DFT results

HSE predicts that the (001) facet of HfTiO₄ (P1̄, no. 2) (terminated by O over O and Hf, from the bulk band edges) has a surface IP of 8.78 eV.
GGA-PBEsol predicts that the (001) facet of La₂CrO₆ (C2/c, no. 15) (d_slab = 4.0 Å) has a surface IP of 5.40 eV.
HSE gives the (001) facet of YAgHfS₄ (Imma, no. 74) (terminated by Ag over 2 S, from the bulk band edges) a surface IP of 5.82 eV.
r²SCAN+U predicts that the (001) facet of CsBa₂Cr₂F₁₁ (I4/mmm, no. 139) (terminated by a half-occupied layer of CsF over Cr, from the bulk band edges) has a surface IP of 5.98 eV.
mTASK gives the (110) facet of half-Heusler ZrIrAs (F4̄3m, no. 216) (d_slab = 17.2 Å) a surface IP of 3.24 eV.
r²SCAN predicts that the (101) facet of CuRhSiS₄ (Imma, no. 74) (terminated by Si over Cu, from the bulk band edges) has a surface IP of 5.25 eV.
r²SCAN+rVV10 gives the (001) surface of C12H12CdI2N6 (P-1) (ending in I over Cd, from the bulk band edges) a surface IP of 6.72 eV.
r²SCAN predicts that the (0001) facet of ilmenite-type ZnGeO₃ (terminated by Zn over 3 O, from the bulk band edges) has a surface IP of 6.71 eV.